| compound | symmetry | case | theory | remark | result | experiment |
|---|---|---|---|---|---|---|
| rhombohedral Sn8SSe3Te4 | R-3m | - | PBEsol | - | computed band-gap energy 0.0 eV | - |
| tetragonal Rh5NiCo2 | I4/mmm | - | r2SCAN | - | plasma frequency 6.30 eV; RMS Fermi velocity 4.83 ×10⁵ m/s; figure of merit ρ_0λ 6.54 ×10⁻¹⁶ Ω m²; minimum plasma energy ħω_p 6.21 eV; maximum plasma frequency 6.48 eV; product of resistivity and electron mean free path along the most favourable axis 6.07 ×10⁻¹⁶ Ω m² | - |
| hexagonal HgCs2F6 | P63mc | - | r2SCAN | - | absolute value of the spin moment μ_S at the Hg site (SOC included) 0.57 μ_B; absolute value of the spin moment μ_S at the F site (SOC included) 0.23 μ_B | - |
| monoclinic VBiO4 | C2 | - | r²SCAN shifted to the HSE06 gap | - | refractive index in the long-wavelength limit 2.12; high-frequency relative permittivity 4.51; refractive index at a wavelength of 589 nm 2.19; optical anisotropy Δn in the long-wavelength limit 0.197; birefringence Δn at 589 nm 0.219; constringence 23 | VBiO4 (phase not stated): refractive index 2.45 (at 670 nm, mean index) |
| Sr2CoF6 | P21/c | - | HSE06 | - | max. abs. magnetic moment per Co atom (within atomic spheres) 2.62 μ_B | - |
| orthorhombic K3NO4 | Pnma | hole carriers | HSE06 + SOC | The holes are so heavy that they may hop rather than move in bands, which the calculation assumes | (S²σ/τ)_max at room temperature 7.7 ×10¹⁰ W/(m K² s); (S²σ/τ)_max at T = 600 K 6.5 ×10¹⁰ W/(m K² s); (S²σ/τ)_max at T = 900 K 5.6 ×10¹⁰ W/(m K² s) | - |
| monoclinic SbIn3S4Te2 | Cm | uniaxial [001] strain of +1.6% | HSE06 | - | computed direct band gap 2.342 eV | - |
| wulfenite (MoPbO4) | I41/a | hole carriers | HSE06 + SOC | - | (S²σ/τ)_max at room temperature 26 ×10¹⁰ W/(m K² s); (S²σ/τ)_max at T = 600 K 48 ×10¹⁰ W/(m K² s); (S²σ/τ)_max at T = 900 K 61 ×10¹⁰ W/(m K² s) | - |
| C13H16ClCuN3O3 | P-1 | - | r²SCAN+rVV10 | - | average Bader charge of N -1.34 e; average Bader charge of H 0.17 e; average Bader charge of Cu 1.12 e; average Bader charge of C 0.35 e; average Bader charge of O -1.22 e; average Bader charge of Cl -0.74 e | - |
| Sc2Co3Pt | P63/mmc | - | r2SCAN | - | magnetic moment at the Sc site -0.35 μ_B; magnetic moment at the Co site 1.66 μ_B; magnetic moment at the Pt site 0.07 μ_B | - |
| monoclinic CuRuLa4 | C2/c | - | r2SCAN | - | partial DOS of La 5d states at E_F per eV and La atom 1.12; partial DOS of La 4f states at E_F per eV and La atom 0.11; partial DOS of Ru 4d states at E_F per eV and Ru atom 0.26; partial DOS of Cu 3d states at E_F per eV and Cu atom 0.11 | - |
| Sr3O2I2 | C2/m | - | r²SCAN+rVV10 | - | formation energy -2.6 eV/atom | - |
| Fd-3m TiW(111) [bcc (111)] on P-3m1 CaMg2Sb2(0001) | - | - | r²SCAN+rVV10 | this method failed a lab check: work of separation | separation work 2.75 J/m² | - |
| Ti6Sb2P | P-62m | - | r2SCAN | - | DOS at E_F with SOC 0.90 per eV per atom | - |
| monoclinic Al4Mg2Sr3 | C2/m | - | r2SCAN | - | main component V_zz of the EFG tensor at Mg 0.94 ×10²¹ V/m²; EFG asymmetry parameter η at the Mg site 0.96; unsigned quadrupole coupling constant (QCC) of Mg 4.53 MHz; max. NQR freq. (Mg) 1.21 MHz | - |
| tetragonal ZnY2GeN4 | I-4 | using the Sc2ZnGeN4 cell parameters | PBEsol | - | lowest zone-centre optic mode frequency (negative when imaginary) 98.54 cm^-1 | - |
| Fe2Mn0.5V0.5Al | I4mm | configurationally random alloy | r2SCAN | - | mean magnitude of m_s(Fe) inside atomic spheres 2.24 μ_B; mean magnitude of m_s(Mn) inside atomic spheres 2.92 μ_B; mean magnitude of m_s(V) inside atomic spheres 0.08 μ_B | - |
| CaPt(BO3)2 | R-3 | - | r2SCAN | - | electron effective mass m_n* (density of states) 7.8 mₑ; effective density of states in the conduction band at room temperature 5.5e+20 cm^-3; spacing of the two lowest CBs 0.32 eV; hole mass 2.4 mₑ; density of states effective mass of holes 7.6 mₑ; 300 K effective density of valence-band states N_V 5.2e+20 cm^-3 | - |
| LuPdGa | Pnma | - | r2SCAN | - | interband contribution to ε_2 at 0.5 eV 85; interband contribution to ε_2 at 0.75 eV 55; interband contribution to ε_2 at 1 eV 30; interband contribution to ε_2 at 1.25 eV 21; interband contribution to ε_2 at 1.5 eV 19; interband contribution to ε_2 at 2 eV 15 | - |
| cubic RhIrY2 | Fm-3m | - | r2SCAN | - | volume 20 Å³ per atom | - |
| antifluorite Li2Te | - | biaxial ε_∥ = -1.5%, (001) plane | r2SCAN | - | lowest zone-centre optic mode frequency (negative when imaginary) 259.8 cm^-1; average high-frequency dielectric constant 4.587; long-wavelength refractive index n_∞ averaged over polarisation directions 2.142; birefringence Δn (n_e − n_o) 0.011 | - |
| monoclinic IrMn3Sc2 | C2/m | - | r2SCAN | - | 3d-projected electron count per Sc site in the occupied bands 1.9; scandium 3d band centre (filled states only, Fermi level at zero) -1.81 eV; 3d-projected electron count per Mn site in the occupied bands 5.7; manganese 3d band centre (filled states only, Fermi level at zero) -2.90 eV; 5d-projected electron count per Ir site in the occupied bands 8.1; iridium 5d band centre (filled states only, Fermi level at zero) -3.10 eV | - |
| CaTi2Pt2 | I4/mmm | - | r2SCAN | - | unscreened Drude ħω_p 3.02 eV; smallest eigenvalue of the unscreened plasma frequency tensor 2.88 eV; lowest plasmon frequency 10.15 eV; α_s (opaque sample) 50 %; luminous transmittance of a 10 nm thick film 32 %; bandwidth of hyperbolic dispersion 0.00 eV | - |
| BaCu2MnCl8 | C2/m | - | r²SCAN+U+rVV10 shifted to the HSE06 gap | - | refractive index in the long-wavelength limit 2.08; high-frequency relative permittivity 4.32; optical anisotropy Δn in the long-wavelength limit 0.309; birefringence Δn at 589 nm 0.610; optical absorption edge at 1 μm⁻¹ (direct transitions only) 1.61 eV | - |